Crystal	Symmetry	System	lab value	Method	Remark	Result
Mn8Sn2B3	Pmmn	-	-	r²SCAN	-	elastic constant (C44) 70.2 GPa; elastic constant (C55) 73.6 GPa; elastic constant (C66) 110 GPa
α-KB3H8	-	electrons	-	r2SCAN + SOC	-	Seebeck coefficient at 600 K (doping 1e+18 per cm³) -769 μV/K; Seebeck coefficient at 600 K (doping 1e+19 per cm³) -570 μV/K; Seebeck coefficient at 600 K (doping 1e+20 per cm³) -373 μV/K; Seebeck coefficient at 600 K (doping 1e+21 per cm³) -180 μV/K
FrCuCl4	C2/c	-	-	r2SCAN+rVV10	-	volume 29 Å³/atom
Zr2VMn	R-3m	on the lattice of Zr2VW	-	PBEsol+DMFT	-	largest lasting moment of a d shell in the paramagnet 2.258 μB; largest instantaneous moment of a d shell 2.744 μB
LiAsF6·3H2O	P63mc	-	-	r2SCAN and r2SCAN+rVV10	signs depend on the cell's orientation	ions' part of the Pockels coefficient (r33) -1.54 pm/V; ions' part of the Pockels coefficient (r13) 0.43 pm/V; ions' part of the Pockels coefficient (r51) -0.34 pm/V
Mg2PtZn6	P-3m1	-	-	r²SCAN	-	permittivity at 633 nm (ε1) -18; permittivity at 633 nm (ε2) 17
La5Zn2Ga	I4/mcm	-	-	r²SCAN	-	magnetisation 0.060 T; spin polarisation at Fermi level -1 %
CuC6H8O4·2H2O	P-1	-	-	r2SCAN+rVV10	-	elastic constant (C24) -3.0 GPa; elastic constant (C25) 8.3 GPa; elastic constant (C26) -10.3 GPa; elastic constant (C34) -38.9 GPa; elastic constant (C35) 38.2 GPa; elastic constant (C36) -19.3 GPa
PF3	Ama2	at 2 GPa	-	PBEsol+D3(BJ)	-	lowest optical phonon at the zone centre (negative if imaginary) 92.98 cm⁻¹
GaO	P41212	F_O center	-	r2SCAN with HSE06 band edges	further charges may be stable	emission width at 300 K (hole capture at charge -1) 0.57 eV
Sr2Pb(OH)8	P21/c	-	-	r²SCAN	-	field gradient Vzz (Sr) -5.20 ×10²¹ V/m²; field gradient's asymmetry (Sr) 0.16; quadrupole coupling size (Sr) 38.4 MHz; highest NQR line (Sr) 6.38 MHz; field gradient Vzz (Pb) 11.1 ×10²¹ V/m²; field gradient's asymmetry (Pb) 0.84
In5Ge3	P-1	-	-	r²SCAN	-	formation energy 0.0 eV/atom
MgAs4O8	P-1	-	-	GGA-PBEsol	doubtful: it relaxed to a cell whose proportions differ from the given one's by over 8%	hole mass (harmonic mean over directions) 1.601 m_e; median energy of the optical transitions 6.464 eV
Cu2GeTe3	Imm2	-	Cu2GeTe3 (phase not stated): density 5.92 g/cm³	r2SCAN+rVV10	-	shear modulus 25.3 GPa; Young's modulus 66.4 GPa; Poisson ratio 0.31; density 6.11 g/cm³; hydrostatic bulk modulus 58.5 GPa; universal anisotropy index 0.83
MgNiP2O7	P-1	-	-	r2SCAN+U	-	electrons per atom (filled shells, Ni 3d) 8.2; band centre from the valence band top (filled shells, Ni 3d) -2.43 eV; electrons per atom (filled shells, P 3p) 1.1; band centre from the valence band top (filled shells, P 3p) -5.61 eV; electrons per atom (filled shells, O 2p) 5.1; band centre from the valence band top (filled shells, O 2p) -3.14 eV
RbZn4(BO3)3	P2/c	-	-	r²SCAN	-	static dielectric constant 7